ScRuIr₂B (space group P4/mmm)
functional: r²SCAN
energy of formation: -0.66 eV per atom

Hf₂ZrPtAu₂Al₃ (space group Amm2)
functional: r²SCAN
states at Fermi level with spin-orbit coupling: 0.30 per eV per atom

MgScAlO₄ (space group R3m)
functional: DD-r2SCANH
calculated band gap: 7.72 eV

KMgPCl₆ (space group P312), +3.6% biaxial strain in the (10-10) plane
functional: r²SCAN
remark: doubtful: two programs disagree under PBEsol
shortest distance from P to its first shell of neighbours: 2.271 Å
longest distance from P to its first shell of neighbours: 2.635 Å

SrGe3Se4 (space group Pm)
functional: r2SCAN+rVV10 shifted to the HSE06 gap
refractive index at long wavelengths: 3.49
electronic permittivity: 12.2
refractive index at 589 nm: 4.09
birefringence at long wavelengths: 0.495
birefringence at 589 nm: 0.961
onset of direct absorption at 1 per μm: 0.94 eV

Nb₂MoCo (space group P4/mmm), +2.4% uniaxial strain along [001]
functional: r2SCAN+rVV10
net moment: 0.34 μB per atom

Sc2Mg3Ga3 (space group Pm)
functional: r²SCAN
plasma frequency: 3.96 eV
rms Fermi velocity: 5.24 ×10⁵ m/s
resistivity times mean free path: 18.0 ×10⁻¹⁶ Ω m²
lowest plasma frequency: 3.29 eV
highest plasma frequency: 4.43 eV
resistivity times mean free path along best axis: 15.7 ×10⁻¹⁶ Ω m²

NaMnO2 (space group Pmmn)
functional: r2SCAN+U
gap slope with pressure: -16.1 meV/GPa
calculated gap slope with log volume: 1.55 eV
calculated least direct gap slope with log volume: 1.49 eV
log moment slope with log volume: 0.17
hydrostatic bulk modulus: 96.0 GPa

CdI2-type HfSe₂, +1.6% uniaxial strain along [1-100], other dimensions held
functional: HSE06+D3
lowest optical phonon at the zone centre (negative if imaginary): 103.6 cm⁻¹

luzonite-type In₀.₂₅Ga₀.₇₅As, Mg_In center
functional: r2SCAN+rVV10 with HSE06 band edges
transition level above valence band (0/-1): 0.03 eV
transition level below conduction band (0/-1): 0.97 eV

Rb₂SrPbSb₂ (space group Ibam)
functional: r2SCAN+rVV10
band centre from the valence band top (filled shells, Sb 5s): -8.62 eV
electrons per atom (filled shells, Sb 5p): 4.3
band centre from the valence band top (filled shells, Sb 5p): -1.78 eV

MgAs₄ (space group P4₁2₁2)
functional: HSEsol
calculated least direct gap: 1.44 eV
density: 4.73 g/cm³
energy above competing phases: -49 meV/atom
measured: density 4.62 g/cm³

K3CeAc3O8 (space group R-3m)
functional: r²SCAN
field gradient Vzz (Ac): 52.9 ×10²¹ V/m²
field gradient's asymmetry (Ac): 0.38

HgCd3S3Se (space group R3m)
functional: Stillinger-Weber (force field)
remark: without LO-TO splitting
top optical phonon: 373 cm⁻¹

BaAu₆Ge₄ (space group P1)
functional: r²SCAN
plasma frequency: 3.37 eV
rms Fermi velocity: 5.70 ×10⁵ m/s
resistivity times mean free path: 25.9 ×10⁻¹⁶ Ω m²
lowest plasma frequency: 3.06 eV
highest plasma frequency: 3.72 eV
resistivity times mean free path along best axis: 21.3 ×10⁻¹⁶ Ω m²

YZrCu₄ (space group P4/mmm)
functional: r²SCAN
electrons per atom (filled shells, Y 4d): 2.5
band centre from the Fermi level (filled shells, Y 4d): -2.31 eV
electrons per atom (filled shells, Zr 4d): 3.3
band centre from the Fermi level (filled shells, Zr 4d): -2.35 eV
electrons per atom (filled shells, Cu 3d): 9.7
band centre from the Fermi level (filled shells, Cu 3d): -3.30 eV